Calculated properties

At the PBEsol level, Sr₂Ca₂Sb₂Se (No. 139) shows an effective mass of electrons of 0.26 m0.

According to r²SCAN+rVV10 shifted to the HSE06 gap, C14H16O8S (P21) has an absorption threshold for vertical transitions at α = 1 μm⁻¹ of 5.03 eV, a calculated offset of the absorption onset above the band gap of 0.01 eV, an absorption threshold for vertical transitions at α = 10 μm⁻¹ of 5.12 eV, a coefficient of direct absorption for 589 nm light of 0.00 per μm and a theoretical maximum power conversion efficiency of a 0.5 μm thick solar cell from direct absorption of 0.0 %.

At the r2SCAN level, TiRhPt₂ (No. 123) shows a DOS at EF with SOC of 0.66 per eV per atom and an atomisation energy per atom including spin-orbit effects of 5.94 eV per atom.

At the r2SCAN level, Mg₄NiCu (No. 180) shows a K0 of 66 GPa.